{"compound": "InCuBr4", "space_group": "P-42c", "method": "r2SCAN+rVV10", "ΔEf [eV per atom]": -0.74}
{"compound": "PtPdLaSr", "space_group": "Amm2", "method": "r2SCAN", "Bader volume averaged over Sr sites [Å^3]": 19.3, "Bader volume averaged over La sites [Å^3]": 23.6, "Bader volume averaged over Pd sites [Å^3]": 29.8, "Bader volume averaged over Pt sites [Å^3]": 31.6}
{"compound": "Co3ZrSc2", "space_group": "P4/mmm", "method": "PBEsol+SOC", "remark": "doubtful", "DOS within ~0.2 eV of EF [states/eV per atom]": 0.682}
{"compound": "PbB4O7", "space_group": "Pmn21", "method": "r2SCAN+rVV10", "ΔEf [eV per atom]": -2.48, "observed": "formation enthalpy = -683 kcal/mol, or -2.47 eV/atom (polycrystal, 298 K, solution calorimetry)"}
{"compound": "perovskite NiKF3", "space_group": "Pm-3m", "system": "neutral V_F center, F-rich chemical potentials", "method": "r2SCAN+U", "net magnetic moment change Δμ [μ_B]": 1}
{"compound": "Bi2Sb2TeSe5", "space_group": "P21/m", "method": "HSE06", "computed band gap Eg [eV]": 0.65}
{"compound": "RuW2Ta2", "space_group": "I4/mmm", "method": "HSE06", "C33 [GPa]": 488.4, "C44 [GPa]": 123.3, "Hill-averaged Poisson ratio": 0.306, "longitudinal wave speed cL in a polycrystal [km s⁻¹]": 5.174, "vt (polycrystal) [km s⁻¹]": 2.737, "elastic-constant Debye temperature TD [K]": 360.5}
{"compound": "GaAgHf4N2", "space_group": "P-6m2", "method": "PBEsol", "lowest ω_opt(Γ) (< 0 if imaginary) [cm⁻¹]": 46.39, "phonon-limited basal-plane resistivity at 300 K [micro-ohm cm]": 27.37, "phonon-induced electrical resistivity in the c direction at 300 K [micro-ohm cm]": 58.21, "mean free path le of conduction electrons at 300 K [nm]": 5.956}
{"compound": "SrOs4B4", "space_group": "P42/n", "method": "r2SCAN", "average volume per atom [Å3/atom]": 12.9}
{"compound": "Ba2SiPo2S2", "space_group": "P21/m", "method": "r2SCAN+rVV10", "electron effective mass along c [m₀]": 0.19, "effective electron mass along a* [m₀]": 0.83, "effective electron mass in the b direction [m₀]": 1.2}
{"compound": "InB3P3As", "space_group": "Cm", "system": "+0.5% biaxial strain parallel to (001)", "method": "PET-OMat-S (machine-learned potential)", "strain energy [meV/atom]": 0.471, "mean in-plane stress σ∥ (positive = tensile) [GPa]": 0.920}
{"compound": "RhY4Se2S", "space_group": "P2/m", "method": "r2SCAN", "minimum yttrium–rhodium bond distance d_min [Å]": 2.73, "minimum yttrium–sulfur bond distance d_min [Å]": 2.80, "minimum yttrium–selenium bond distance d_min [Å]": 2.92}
{"compound": "Ni2SrP2", "space_group": "P4/nmm", "method": "r2SCAN", "spectral extent of optical hyperbolicity [eV]": 0.00, "average imaginary part of the interband relative permittivity (800–2500 nm)": 26}
{"compound": "W2Al3Na3O12", "space_group": "Ia-3d", "method": "r2SCAN", "computed band gap Eg [eV]": 3.53}
{"compound": "La2Rh4GeP3", "space_group": "P-4m2", "method": "r2SCAN", "La 5d contribution to N(EF) in states per eV per La atom": 0.64, "La 4f contribution to N(EF) in states per eV per La atom": 0.093, "Rh 4d contribution to N(EF) in states per eV per Rh atom": 0.62, "Ge 4s contribution to N(EF) in states per eV per Ge atom": 0.077, "Ge 4p contribution to N(EF) in states per eV per Ge atom": 0.33, "P 3p contribution to N(EF) in states per eV per P atom": 0.36}
{"compound": "C8H10CuNS", "space_group": "R3", "method": "r2SCAN+rVV10 shifted to the HSE06 gap", "refractive index at 589 nm (E ⊥ c)": 1.90, "c-axis refractive index at 589 nm": 1.85}
{"compound": "NbCoSr4O8", "space_group": "Cmmm", "method": "r2SCAN+U", "shear modulus [GPa]": 82.8, "elastic modulus [GPa]": 208, "Poisson's ratio": 0.25, "crystal density [g/cc]": 5.57, "bulk modulus −V(∂P/∂V) [GPa]": 140, "universal anisotropy index A^U": 0.12}
{"compound": "Ga2HgTeSe3", "space_group": "P1", "method": "r2SCAN+rVV10", "computed direct band gap with SOC [eV]": 1.11}
{"compound": "RbAlN4H8", "space_group": "P4/n", "method": "r2SCAN+rVV10 shifted to the HSE06 gap", "photon energy hν at the 1 per micron onset of direct absorption [eV]": 5.59, "computed E_onset − Eg [eV]": 0.80, "photon energy hν at the 10 per micron onset of direct absorption [eV]": 6.41, "direct contribution to the absorption coefficient at 589 nm [per μm]": 0.00, "ideal solar cell efficiency η (thickness L = 0.5 μm, direct absorption) [%]": 0.0}
{"compound": "rock-salt NbC(110) surface", "system": "top layer a half-occupied layer of NbC, then NbC", "method": "r2SCAN", "work function φ [eV]": 3.65, "observed": "NbC (Fm-3m): work function = 4.02 eV (298 K)"}
{"compound": "Ti6IrGa3", "space_group": "P21/m", "method": "r2SCAN", "computed band gap including spin-orbit coupling [eV]": 0.00}
{"compound": "Li2KSbS4", "space_group": "I-42m", "method": "HSE06", "computed band gap Eg [eV]": 3.24}
{"compound": "FePS(100) surface", "space_group": "P21/c", "system": "top layer S, then Fe", "method": "r2SCAN", "directionally averaged tensile surface stress [N/m]": -0.3}
{"compound": "CoFeV", "space_group": "I4mm", "method": "r2SCAN + spin-orbit coupling", "magnetocrystalline anisotropy constant [MJ/m³]": -1.83, "E_MCA [meV per magnetic atom]": -0.14, "total spin magnetisation (μ₀M_spin) [T]": 0.95}